First-principles data

| compound | space group | case | method | remark | result |
|---|---|---|---|---|---|
| triclinic C3NH5Br | P-1 | - | HISS | - | electron effective mass 2.32 m₀ |
| LiCo3Fe7GeO16 | R3m | - | r2SCAN+U | the magnetic order is undecided | maximum atomic magnetic moment μ_max 3.97 μ_B; spontaneous magnetization 1.25 T; energy of the lowest non-ferromagnetic order relative to the ferromagnetic state -57 meV per magnetic atom |
| NiSb2O4 | P42/mbc | - | Boltzmann equation in r2SCAN+U+rVV10 | without scattering by spins | minimum over directions of the lattice thermal conductivity κl at room temperature from Boltzmann transport using r2SCAN with a Hubbard U correction 2.46 W m⁻¹ K⁻¹; κ_lat anisotropy ratio (max/min) at room temperature from BTE calculations using r2SCAN with a Hubbard U correction 1.27; isotropic average of κph (300 K, r²SCAN+U including dispersion interactions) 2.68 W m⁻¹ K⁻¹ |
| tetragonal AlVAsO6 | P42nm | - | r2SCAN+U | - | upper limit of the phonon spectrum 844 1/cm; centroid of the phonon DOS 463 1/cm; TD derived from the average phonon frequency 888 K; largest gap in the phonon spectrum 0 1/cm; ZPE 86.1 meV/atom; specific heat cv at 298 K 0.601 J/g·K |
| tetragonal CsK2MnBr5 | I4/mcm | - | r2SCAN+U+rVV10 | - | closest Mn–Br contact distance 2.49 Å; closest K–Br contact distance 3.24 Å; closest Cs–Br contact distance 3.76 Å |
| monoclinic Ba3Pt2As4 | C2/m | - | r2SCAN+rVV10 | - | σ_abs/V for a small spherical nanoparticle in water at λ = 400–700 nm 13 μm²/μm³; σ_abs/V for a small spherical nanoparticle in water at λ = 700–1350 nm 4.0 μm²/μm³ |
| Ga4AsSb3 | Cm | neutral Sb interstitial, 32-atom cell | LDA | - | calculated gap between the highest occupied and lowest unoccupied levels 0.000 eV |
| Cu2C3N3H5I2 | P-1 | (-111) surface, ending in HI over H and, on the other side, ending in H over N | r2SCAN+rVV10 | - | offset of occupied surface levels above the VB edge 0.12 eV; average isotropic surface stress (positive = tensile) 0.0 N/m |
| monoclinic Ba3Pd4Sn2 | C2/m | - | r2SCAN | - | average volume per atom 28.9 Å³ per atom |
| YHf2Zr6Al3 | P4mm | - | r2SCAN | - | crystallographic density Dx 6.96 g/cc; energy above the convex hull of competing phases 64 meV/atom; E_coh 5.39 eV per atom; density of states at the Fermi energy 0.86 per eV per atom |
| triclinic C10H8Br2F2Sb2Ni | P-1 | at the lattice parameters of C10H8Br2F2Sb2Pt | PBEsol+DMFT | - | maximum long-time d-shell magnetic moment in the paramagnetic phase 1.057 μ_B; largest instantaneous d-electron local moment 1.318 μ_B |
| tetragonal TaNbRh2 | P4/mmm | - | r2SCAN | - | shear modulus of elasticity 84.0 GPa; elastic modulus 226 GPa; ν 0.35; crystallographic density Dx 12.7 g/cc; K 245 GPa; universal elastic anisotropy index 1.5 |
| hexagonal ScVB4 | P6/mmm | - | LDA | - | wavenumber of the lowest-lying optical phonon at the Brillouin zone centre (negative if imaginary) 284.4 1/cm |
| Ba2V3HP6O22 | P-1 | - | r2SCAN+U | - | hole effective mass along [100] 6.0 m₀ |
| monoclinic KNiPdBr6 | C2 | - | HSE06 | - | calculated band gap Eg 1.35 eV |
| Ce2CN2O2 | P-3m1 | - | LDA+U | - | magnetic moment per atom 0.28 μ_B/atom |